First-principles data

Formula; Space group; Functional; Result
Cs3RbAu2Bi2; Pm; r²SCAN+rVV10; "minimum gold–bismuth bond distance d_min 2.73 Å; minimum rubidium–gold bond distance d_min 3.58 Å; minimum cesium–gold bond distance d_min 3.64 Å"
monoclinic La3Ag4Ga2; No. 12; DFT-r2SCAN; "minimum silver–gallium bond distance d_min 2.67 Å; minimum lanthanum–silver bond distance d_min 3.25 Å"
monoclinic RbHgCl3; No. 12; r²SCAN+rVV10; "minimum mercury–chlorine bond distance d_min 2.43 Å; minimum rubidium–chlorine bond distance d_min 3.23 Å"
monoclinic Ba7Sb4O; No. 12; r²SCAN+rVV10; "minimum barium–oxygen bond distance d_min 2.41 Å; minimum barium–antimony bond distance d_min 3.34 Å"
C19H12F6O; Pc; r²SCAN+rVV10; "minimum carbon–hydrogen bond distance d_min 1.08 Å; minimum carbon–oxygen bond distance d_min 1.23 Å; shortest C–C distance 1.34 Å; minimum carbon–fluorine bond distance d_min 1.34 Å"
Y2Hf5Ir3; Cmc21; DFT-r2SCAN; "minimum hafnium–iridium bond distance d_min 2.65 Å; minimum yttrium–iridium bond distance d_min 2.80 Å; minimum yttrium–hafnium bond distance d_min 3.16 Å"
monoclinic Ra2Cd2P3; No. 12; r²SCAN+rVV10; "shortest P–P distance 2.27 Å; minimum cadmium–phosphorus bond distance d_min 2.64 Å; minimum radium–phosphorus bond distance d_min 3.27 Å"
tetragonal BaNb7O9; No. 123; DFT-r2SCAN; "minimum niobium–oxygen bond distance d_min 2.09 Å; minimum barium–oxygen bond distance d_min 2.90 Å"
rhombohedral Sr6Cr9O2S22; No. 148; DFT-r2SCAN; "minimum chromium–oxygen bond distance d_min 1.70 Å; shortest S–S distance 2.09 Å; minimum chromium–sulfur bond distance d_min 2.13 Å; minimum strontium–oxygen bond distance d_min 2.66 Å"
K2CaMnI6; R-3; r²SCAN+U+rVV10; "minimum manganese–iodine bond distance d_min 2.92 Å; minimum calcium–iodine bond distance d_min 3.11 Å; minimum potassium–iodine bond distance d_min 3.45 Å"
cubic K4IrH6; No. 229; DFT-r2SCAN; "minimum iridium–hydrogen bond distance d_min 1.69 Å; minimum potassium–hydrogen bond distance d_min 2.80 Å"
orthorhombic CaLaAu10; No. 47; DFT-r2SCAN; "shortest Au–Au distance 2.76 Å; minimum calcium–gold bond distance d_min 3.16 Å; minimum lanthanum–gold bond distance d_min 3.24 Å"
cubic HfZrFeIr; No. 216; DFT-r2SCAN; "minimum hafnium–iron bond distance d_min 2.80 Å; minimum zirconium–iron bond distance d_min 2.80 Å; minimum zirconium–iridium bond distance d_min 2.80 Å"
Ba4SrIn5; P4/mmm; DFT-r2SCAN; "minimum strontium–indium bond distance d_min 3.52 Å; minimum barium–indium bond distance d_min 3.69 Å"
monoclinic K3Lu(PO4)2 (potassium lutetium double phosphate); No. 11; DFT-r2SCAN; "minimum phosphorus–oxygen bond distance d_min 1.53 Å; minimum lutetium–oxygen bond distance d_min 2.20 Å; minimum potassium–oxygen bond distance d_min 2.58 Å"